Simulation summary

Compound & Symmetry & System & Theory & Result \\
\hline
FeCoSi & No. 194 & cell parameters taken from FeCoGa & PBEsol+DMFT & largest screened d-shell local moment in the paramagnetic phase 1.738 μB; highest instantaneous on-site magnetic moment of the d electrons 2.279 μB; quasi-particle mass in units of the bare band mass 3.468 \\
Ni13Cu3 & No. 38 & - & r2SCAN & Fermi-level DOS projected onto Ni 3d orbitals (per eV per Ni atom) 1.29; Fermi-level DOS projected onto Cu 3d orbitals (per eV per Cu atom) 0.30 \\